Simulation summary

1. Ag6ZnAl2 (space group C2/c, No. 15): DFT (r2SCAN) volume 16.4 Å³/atom
2. Ni2CrS4 (space group Imma): DFT (r2SCAN) site moments (Cr) 2.56 μB
3. C5H7N3O2S (space group P21/c): r²SCAN+rVV10 nearest neighbours (C–H) 1.08 Å, nearest neighbours (O–N) 1.24 Å, nearest neighbours (C–N) 1.34 Å, nearest neighbours (C–C) 1.38 Å, nearest neighbours (C–S) 1.73 Å
4. KHSeO3 (space group P-1), electrons: HSE06+SOC highest power factor over relaxation time (300 K) 11 ×10¹⁰ W/(m K² s), highest power factor over relaxation time (600 K) 25 ×10¹⁰ W/(m K² s), highest power factor over relaxation time (900 K) 37 ×10¹⁰ W/(m K² s)
5. alpha-stannous selenide, lithium atom occupying a tin lattice site: DD-RSH-CAM transition level above valence band (0/-1) 0.00 eV, transition level below conduction band (0/-1) 0.97 eV
6. germanium(II) fluoride (space group C2/c, No. 15): r²SCAN+rVV10 formation energy -2.18 eV/atom [experimental value: GeF2 (P212121): formation enthalpy = -2.2745 eV/atom (298 K)]
7. LaIr3P2 (space group C2/m, No. 12), XPS La 3d signal, reference: fcc lanthanum, in space group 225: DFT (r2SCAN) initial state part of the shift -1.20 eV
8. AlAs0.4375Sb0.5625/In0.6875Al0.3125As on In0.8125Al0.1875As(001): HSE06+SOC electron barrier from the first layer into the second -0.687 eV, hole barrier from the first layer into the second 0.140 eV, calculated first layer's gap 1.440 eV, calculated second layer's gap 0.894 eV
9. KGdFeO3 (space group Cmcm, No. 63): r²SCAN+U magnetisation 0.34 T
10. Cu8O8(NO3) (space group Fmm2, No. 42): hybrid DFT (HSE06) calculated band gap 0.64 eV
11. Sr8Pd2N (space group C2/m): r²SCAN+rVV10 resistivity times mean free path along worst axis 49.7 ×10⁻¹⁶ Ω m², spin polarisation of current -23 %
12. cubic vacancy-ordered double perovskite rubidium hexaiodostannate(IV): r²SCAN+SOC (remark: The undoped crystal's own electrons and holes change the coefficient by 10 μV/K or more up to 10¹⁹ per cm³ at 300 K, up to 10²⁰ at 600 K and up to 10²⁰ at 900 K, and the second set's often at heavier doping and lower temperature too. Those values, of which some even have their sign reversed, hang on the gap, and on giving electrons and holes the same relaxation time. r2SCAN usually makes a gap too narrow. HSE06 gives these bands a gap of 0.56 eV) undoped conductivity over relaxation time (300 K) 0.10 ×10¹⁸ per Ω m s, undoped conductivity over relaxation time (600 K) 1.0 ×10¹⁸ per Ω m s, undoped conductivity over relaxation time (900 K) 2.7 ×10¹⁸ per Ω m s
13. In2CoNiSb2 (space group R3m): DFT-PBEsol lowest optical phonon at the zone centre (negative if imaginary) 75.94 cm⁻¹
14. Co2P2O7·2H2O (space group P21/c): r²SCAN+U elastic constant (C44) 47.0 GPa, elastic constant (C55) 32.7 GPa, elastic constant (C66) 32.1 GPa, elastic constant (C15) -11.6 GPa, elastic constant (C25) -8.9 GPa, elastic constant (C35) -3.2 GPa
15. GaAs/Al0.125Ga0.875As0.125P0.875, coherently strained to (001)-oriented GaAs: HSE06+SOC electron barrier from the first layer into the second 0.0436 eV, hole barrier from the first layer into the second 0.306 eV, calculated first layer's gap 1.30 eV, calculated second layer's gap 1.65 eV
16. dibarium germanate (space group Pnma, No. 62): r²SCAN0 calculated least direct gap 7.23 eV, density 5.84 g/cm³, energy above competing phases -63 meV/atom [experimental value: Ba2GeO4 (orthorhombic, Pnma): density = 5.71 g/cm³]